r²SCAN predicts that the cadmium mercury sulfide Cd5HgS6 (P3m1, No. 156) has a conventional cell volume (Z = 1) of 306.1 Å³.

HSE06 predicts that YCu3B2 (P6/mmm) has a unit-cell volume (6 atoms) of 72.29 Å³ and a volume per atom of 12.05 Å³.

r2SCAN+rVV10 gives Ba2PdO2Cl2 (I4/mmm, No. 139) a volume of the conventional unit cell of 284.9 Å³, a number of atoms in the cell of 14 and a volume per atom of 20.35 Å³.

PBE0 gives In4NSbPAs (Cm, No. 8) a unit cell volume (Z = 2) of 402.6 Å³.

PET-OMAD-S (machine-learned potential) gives intermetallic NbW (Pmm2, No. 25) a conventional cell volume of 134.8 Å³ and a number of atoms in the cell of 8.

GGA-PBEsol predicts that Ti2GeSiO8 (C2/m, No. 12) has a conventional cell volume (24 atoms) of 228.3 Å³.

SevenNet-0 (machine-learned potential) predicts that Mn5Ir (Amm2) (remark: doubtful: it relaxed to a cell whose proportions differ from the given one's by over 8%) has a volume of the conventional unit cell (12 atoms) of 139.5 Å³.

GGA-PBEsol gives intermetallic Zr2AuZn (I4/mmm, No. 139) a cell volume of 146.4 Å³ and a number of formula units Z of 2.

r²SCAN gives Ca4N2S (Fd-3m, No. 227) a cell volume V (56 atoms) of 1203 Å³ and a volume per atom of 21.48 Å³.

PBEsol+D3(BJ) gives gold monosulfide (AuS) (P21/c, No. 14) a unit cell volume of 148.6 Å³ and a number of formula units Z of 4.

r²SCAN gives the lithium iron arsenide LiFe2As2 (P21, No. 4) a cell volume V (Z = 2) of 184.6 Å³.

r²SCAN gives the actinium iridium boride AcIrB (Cmce, No. 64) a volume of the conventional unit cell of 491.5 Å³ and a number of formula units Z of 8.